First-principles data

With DFT-r2SCAN, we obtain for RhPtSn (space group P63/mmc) a bulk modulus of 201 GPa. With TASK, we obtain for a 2D slab of TaO2I (space group Cmcm) (1-layer slab) a calculated smallest direct gap of 1.788 eV. Calculations on KTa2Cl11 (space group P-1) with r2SCAN+rVV10 yield an electrons per atom (filled shells, K 3p) of 6.0, a band centre from the valence band top (filled shells, K 3p) of -11.54 eV, an electrons per atom (filled shells, Ta 5d) of 3.3, an electrons per atom (filled shells, Cl 3p) of 5.3 and a band centre from the valence band top (filled shells, Cl 3p) of -1.74 eV. Calculations on Nb3Mn (space group Immm) with DFT-r2SCAN yield a nearest neighbours (Nb–Mn) of 2.76 Å and a nearest neighbours (Nb–Nb) of 2.76 Å. With DFT-HSE06, we obtain for CN (space group P63/mmc) a calculated band gap of 3.03 eV. With DFT-r2SCAN, we obtain for Rb2K3TeO6 (space group C2/m) a volume of 18.8 Å³/atom. With MS2, we obtain for AlInSiS (space group Cc) an electron effective mass of 0.51 m_e. With DFT-r2SCAN, we obtain for potassium germyl (space group P21/m) an energy above hull of 0.0 meV/atom, a cohesive energy of 2.53 eV/atom and a density of 2.27 g/cm³. With PBEsol+DMFT, we obtain for Rb3NiH6 (space group Fm-3m) a largest lasting moment of a d shell in the paramagnet of 0.143 μB, a largest instantaneous moment of a d shell of 1.015 μB and a mass enhancement of the quasiparticles of 1.120. With r2SCAN+U, we obtain for orthorhombic manganese orthovanadate (evaluated at temperature T = 600 K) a lattice thermal conductivity within one 100 nm grain (a) of 2.0 W/(m K), a lattice thermal conductivity within one 100 nm grain (b) of 1.7 W/(m K) and a lattice thermal conductivity within one 100 nm grain (c) of 2.0 W/(m K). With r2SCAN with hybrid band edges, we obtain for an a-In0.6Si0.4O1.7/4H-SiC gate stack (remark: a learned potential made the glass; this method failed a lab check: barrier for electrons) an electron barrier of -1.051 eV. With HSEsol, we obtain for RhNi3 (space group I4/mmm) (remark: doubtful: the cells may be in different spin or electronic states, so their differences needn't come from the stated change) a density of states within about 0.2 eV of the Fermi level of 0.424 states/eV per atom, a spin polarisation near the Fermi level of -46.05 % and a largest spin moment on one atom of 1.073 μB. With DFT-r2SCAN, we obtain for the (013) face of SrAs (space group Immm) a surface energy of 0.55 J/m2. Calculations on Y3Mg4Pd4 (space group Immm) with DFT-r2SCAN yield a resistivity times mean free path along worst axis of 23.0 ×10⁻¹⁶ Ω m². With DFT-r2SCAN, we obtain for SrAg5Ge2 (space group Immm) a volume of 20.6 Å³/atom. Calculations on K6InF12 (space group R-3) with DFT-r2SCAN yield a magnetisation of 0.097 T. Calculations on YPtIn2 (space group Cmcm) with DFT-r2SCAN yield an electrons per atom (filled shells, In 5p) of 2.2 and a band centre from the Fermi level (filled shells, In 5p) of -3.07 eV. Calculations on Na4Cr3UO14 (space group P-1) with DFT-HSE06 yield a calculated band gap of 3.89 eV. With DFT-r2SCAN, we obtain for CrGa4 (space group Im-3m) (remark: without LO-TO splitting) a highest zone-center phonon of 341 cm-1. With DFT-r2SCAN, we obtain for the (001) surface of BaCuGe (space group Pnma) a work function of 2.02 eV. With r2SCAN+rVV10 shifted to the HSE06 gap, we obtain for Cs3AgSe (space group P21/m) an onset of direct absorption at 10 per μm of 0.63 eV and an efficiency of an ideal solar cell 0.5 μm thick by direct absorption of 0.7 %. Calculations on Sr2ZnTe2F2 (space group P-4m2) with DFT-HSE06 yield a calculated smallest direct gap of 2.678 eV. Calculations on Rb2IBr8 (space group P-1) with r2SCAN+rVV10 shifted to the HSE06 gap yield an onset of direct absorption at 10 per μm of 0.77 eV and an efficiency of an ideal solar cell 0.5 μm thick by direct absorption of 22.8 %. Calculations on IrAg2Zn5 (space group I4/mmm) with DFT-r2SCAN yield a states at Fermi level with spin-orbit coupling of 0.27 per eV per atom.